DFT results

Crystal, Symmetry, Method, Resistivity at 300 K (a) [μΩ cm], Resistivity at 300 K (c) [μΩ cm]
FeO₆Sb₂, "P4₂/mnm, No. 136", GGA-PBEsol, 37, 43
Sc₅Se₄Si, "I4/m, No. 87", r²SCAN, 33, 21